compound; space group; method; absorption cross section per unit volume of a small sphere in water from 400 to 700 nm [μm²/μm³]; absorption cross section per unit volume of a small sphere in water from 700 to 1350 nm [μm²/μm³]
Mg2CuIn; P63/mmc, no. 194; DFT (r2SCAN); 7.4; 3.3
Y6Bi3As2Te; C2/m, no. 12; r2SCAN+rVV10; 10; 4.1